Calculated properties

SnZnO3 (C2) by rigid-ion Morse (force field) → conventional cell volume (Z = 2) 165.8 Å³